{"compound": "In₂CuSrGe", "space_group": "I4mm", "method": "LDA", "volume of the conventional unit cell [Å³]": 215.8, "number of formula units Z": 2}
{"compound": "AlGe₃N₅", "space_group": "C2/m", "method": "r2SCAN", "volume of the conventional unit cell [Å³]": 459.7, "number of atoms in the cell": 36, "volume per atom [Å³]": 12.77}
{"compound": "fcc Cu", "method": "WC", "volume of the conventional unit cell (4 atoms) [Å³]": 45.44, "volume per atom [Å³]": 11.36}
{"compound": "Cd₃AgLa₂", "space_group": "P6̄m2", "method": "r2SCAN", "volume of the conventional unit cell (6 atoms) [Å³]": 156.4}
{"compound": "HfTe₂", "space_group": "P3̄m1", "method": "LDA", "volume of the conventional unit cell (3 atoms) [Å³]": 82.52}
{"compound": "Ni₃Ti₃Ge₂Si", "space_group": "P6̄", "method": "PBEsol", "volume of the conventional unit cell [Å³]": 119.7, "number of formula units Z": 1}
{"compound": "SnPt₂Zn₂O₈", "space_group": "Pnnm", "method": "r2SCAN", "volume of the conventional unit cell (Z = 2) [Å³]": 293.8}
{"compound": "LuCsS₂", "space_group": "R3̄m", "method": "revPBE+D3(BJ)", "volume of the conventional unit cell (hexagonal axes) [Å³]": 325.9, "number of atoms in the cell": 12, "volume per atom [Å³]": 27.16}